Computed values

crystal & symmetry & functional & remark & magnetic moment [μB per formula unit] \\
\hline
HfFe6Ge6-type LuMn6Sn6 & - & DFT (LDA) & other calculations of this phase find no net moment & 11.78 \\
Co2NiAl & P4/mmm, tetragonal & DFT (r2SCAN) & other calculations of this phase find no net moment & 3.14 \\
Sn2OS & P4/nmm & HSE06+D3 & - & 0.00 \\
GeI & P-3m1 & r2SCAN+rVV10 & - & 0.00 \\